DFT results

## SmGa (space group Cmcm)
DFT (r2SCAN) results
real part ε1 of the complex permittivity for 633 nm light: 3.0
imaginary relative permittivity (2nk) at 633 nm: 14

## CoFe2Mn (space group I4/mmm, tetragonal)
DFT (r2SCAN) results
real part ε1 of the complex permittivity for 633 nm light: 5.2
imaginary relative permittivity (2nk) at 633 nm: 31

## Br12Cs3Sn4 (space group Im-3m, cubic)
r2SCAN+rVV10 results
real part ε1 of the complex permittivity for 633 nm light: 5.6
imaginary relative permittivity (2nk) at 633 nm: 0.24

## AlGa5Sc (space group P4/mmm, tetragonal)
DFT (r2SCAN) results
real part ε1 of the complex permittivity for 633 nm light: -20
imaginary relative permittivity (2nk) at 633 nm: 23